First-principles data

Calculations on substitutional tin on the gallium site (Sn(Ga)) in wurtzite GaN (space group No. 186) with hybrid DFT (HSE06) (remark: further charges may be stable) yield a transition level below conduction band (+1/0) of 0.03 eV.

With r2SCAN with HSE06 band edges, we obtain for Br on Se's site in Th2Se5 (space group Pbcn) (site 4c at 0 0.75 0.25) (remark: further charges may be stable) a transition level below conduction band (+1/0) of 0.00 eV.

With r2SCAN with HSE06 band edges, we obtain for substitutional fluorine on the sulfur site (F(S)) in Y₃ONS₂ (space group No. 12) (Wyckoff site 4i, x = 0.22, y = 0, z = 0.15) (remark: further charges may be stable) a transition level below conduction band (+1/0) of 0.07 eV.

With r2SCAN with HSE06 band edges, we obtain for titanium on the zirconium site (Ti(Zr)) in Pb₃ZrTi₂O₉ (space group No. 8) (remark: further charges may be stable; Its formation energy is below zero at every Fermi level, so either the crystal takes up this defect in bulk, or a competing phase that would limit it isn't listed) a transition level below conduction band (+4/0) of 3.28 eV.

Calculations on Nd on Zr's site in 1T-ZrS2 (space group P-3m1) with r2SCAN+rVV10 with HSE06 band edges (remark: further charges may be stable; 4f levels left out) yield a transition level below conduction band (+3/-1) of 1.22 eV.

With r2SCAN with HSE06 band edges, we obtain for an oxygen self-interstitial (Oᵢ) in ferroelectric LiTaO₃ (space group No. 161) a transition level below conduction band (+4/+3) of 5.09 eV, a transition level above valence band (+3/+2) of 0.83 eV, a transition level below conduction band (+3/+2) of 4.56 eV, a transition level above valence band (+2/+1) of 1.40 eV and a transition level below conduction band (+2/+1) of 3.99 eV.

With r2SCAN with HSE06 band edges, we obtain for gallium on the cadmium site (Ga(Cd)) in CdGaAsS (space group No. 160) a transition level below conduction band (+1/0) of 0.01 eV.